Calculated properties

KAsO3 (P-1) by r²SCAN -> modulus of rigidity (G) 10.3 GPa, Young's modulus 27.0 GPa, Poisson's ratio 0.31, density 3.06 g/cm³, inverse volume compressibility 22.6 GPa, A^U 3.0
Sr3Ta2O8 (C2/c) by HSE06 -> computed bandgap 5.6 eV
InPdCoZr (F-43m) by r²SCAN -> absorption cross section per unit volume of a small sphere in water from 400 to 700 nm 14 μm²/μm³, absorption cross section per unit volume of a small sphere in water from 700 to 1350 nm 5.9 μm²/μm³
InBiLi4O6 (C2) by a fit to the RPA's screening (on r2SCAN's bands) -> screening parameter μ 1.38 Å⁻¹
MgZnSe2 (R3m), -1.2% biaxial strain in the (0001) plane by r²SCAN -> energy relative to the unstrained structure 2.507 meV/atom, direction-averaged in-plane stress σip (positive for tension) -1.336 GPa
orthorhombic SrSnO3 (Pnma) by r²SCAN -> electron effective mass along a 0.33 m0, effective mass of electrons along the crystallographic b axis 0.38 m0, c-axis electron effective mass 0.40 m0
NiCoRuW (Pmmm), (001) in-plane biaxial strain of +2% by r²SCAN -> min. optical phonon freq. at Γ (imag. as negative) 119.1 cm^-1
Sn3Ge2S10 (P-3m1), (0001) in-plane biaxial strain of -0.8% by rVV10 -> cell volume per atom 22 A^3/atom